Nd3NiAlS7 (No. 173)
functional: r²SCAN
remark: 4f levels left out
energy above the convex hull: 0.0 meV atom⁻¹
crystal density: 4.71 g/cc
total magnetic moment μ_tot excluding 4f electrons: 0.00 μB per formula unit